DFT results

crystal  space group  method  result
La2CrAl3  P63/mmc  r2SCAN meta-GGA  unit cell volume (Z = 2) 269.5 Å³
Hf2RhPd3  P4mm  PET-MAD-S 1.6 (machine-learned potential)  unit cell volume 99.44 Å³; number of formula units Z 1; volume per atom 16.57 Å³
K2LiAgSe2  Ibam  r²SCAN+rVV10  unit cell volume (Z = 4) 593.5 Å³
SiSn  Imm2  r2SCAN meta-GGA  unit cell volume 324.4 Å³; number of formula units Z 6
Rh8Cu  I4/mmm  DFT (PBEsol)  unit cell volume (18 atoms) 240.3 Å³
Mg3WN4  C2/m  DFT (PBEsol)  unit cell volume 384.1 Å³; number of atoms in the cell 32; volume per atom 12.00 Å³
Nb2CO  R-3m  DFT (PBEsol)  unit cell volume (hexagonal axes) 134.6 Å³; number of formula units Z 3
InAsSe  Pnma  r²SCANh  unit cell volume 340.3 Å³; number of formula units Z 4